Computed values

formula  space group  theory  magnetisation with non-collinear order allowed [T]  net moment per magnetic atom from an unconstrained noncollinear calculation [Bohr magnetons]
Fe4 Ge1 O8  P-6m2, No. 187  r2SCAN+U  0.00  0.00
Mn1 O6 Os2  P-31m, No. 162  r2SCAN+U  0.13  0.38
Mn2 Na1 O4 Sc1  R-3m, No. 166  r2SCAN+U  0.00  0.00
Fe3 Na1 O9 Pt2  R-3c, No. 167  r2SCAN+U  0.00  0.00